## titanium mononitride (I4/mmm, No. 139)
PBE+D3(BJ) results
unit-cell volume: 88.69 Å³
number of formula units Z: 4

## AgMgSe2O6 (C2/m, No. 12)
SevenNet-l3i5 (machine-learned potential) results
unit cell volume: 315.6 Å³
number of atoms in the cell: 20

## chromium titanium oxide (CrTiO3) (R3c, No. 161)
DFT-r2SCAN results
conventional cell volume (hexagonal axes, Z = 6): 299.1 Å³
volume per atom: 9.970 Å³

## Zr2SnC MAX phase (P63/mmc)
SevenNet-0 (machine-learned potential) results
unit cell volume (8 atoms): 146.2 Å³

## Sc-Ru-Tl compound Sc3Ru2Tl (P4/mmm, No. 123)
PET-OMat-S (machine-learned potential) results
unit cell volume: 112.9 Å³
number of formula units Z: 1

## PSeCl (R3m, No. 160)
vdW-DF results
volume of the conventional unit cell (hexagonal axes): 229.3 Å³
number of atoms in the cell: 9

## Na2ZnGe2Se6 (I4/mcm)
B3LYP results
volume of the conventional unit cell (44 atoms): 1280 Å³

## Pb2Ge2SeTe3 (R-3m)
DFT-PBEsol results
volume of the conventional unit cell (hexagonal axes): 675.5 Å³
number of atoms in the cell: 24
volume per atom: 28.14 Å³

## SnSTe (Imma, No. 74)
PET-OMat-S (machine-learned potential) results
unit-cell volume: 702.6 Å³
number of atoms in the cell: 24

## RbSiF5 (P4/mmm, No. 123)
r²SCAN+rVV10 results
volume of the unit cell (Z = 1): 105.6 Å³

## Zr-Ta-Nb-Fe compound Zr2Ta2NbFe (C2/m, No. 12)
DFT-r2SCAN results
volume of the conventional unit cell: 223.1 Å³
number of formula units Z: 2

## titanium orthosilicate (Cmmm, No. 65)
MACE-MPA-0+D3(BJ) (machine-learned potential) results
unit cell volume (Z = 2): 109.2 Å³

## AlGa2B3As6 (Amm2, No. 38)
PBE+D3(BJ) results
unit-cell volume: 536.4 Å³
number of atoms in the cell: 24

## cobalt nickel boride (CoNi2B) (Cmcm, No. 63)
DFT-PBEsol results
unit cell volume: 145.1 Å³
number of formula units Z: 4
volume per atom: 9.068 Å³

## lithium manganese oxide (Li3Mn8O16) (Pm, No. 6)
r²SCAN+U results
volume of the unit cell: 557.3 Å³
number of formula units Z: 2

## magnesium palladium platinum boride (Mg2Pd5PtB) (I4mm, No. 107)
DFT-PBEsol results
conventional cell volume: 257.6 Å³
number of atoms in the cell: 18
volume per atom: 14.31 Å³